Task: estimate the DFT (r2SCAN) result for RuCuAl4 (space group C2/m).
Answer: unit-cell volume 165.8 Å³ and number of formula units Z 2

Task: estimate the vdW-DF3-opt2 result for sudburyite (PdSb) (space group P63/mmc).
Answer: volume of the conventional unit cell (4 atoms) 83.22 Å³

Task: estimate the DFT-PBE result for double perovskite Ba2ScSbO6.
Answer: cell volume (40 atoms) 569.6 Å³

Task: estimate the PBE+D3(BJ) result for BiSbSTe2 (space group #160).
Answer: unit-cell volume (hexagonal axes) 444.0 Å³, number of formula units Z 3 and volume per atom 29.60 Å³

Task: estimate the revPBE result for T2-MgAl2C2 (space group P-3m1).
Answer: unit cell volume (5 atoms) 59.12 Å³

Task: estimate the r2SCAN+D3(BJ) result for K2ZnH2Br2 (space group #123).
Answer: cell volume V (Z = 1) 160.8 Å³

Q: What does hybrid DFT (HSE06) give for Lu2ScCuO6 (space group P-1)?
A: The volume of the unit cell is 118.7 Å³, the number of atoms in the cell is 10 and the volume per atom is 11.87 Å³.

Q: What does r2SCAN+rVV10 give for CsLi3Ba4As3 (space group #187)?
A: The volume of the conventional unit cell (Z = 3) is 1191 Å³.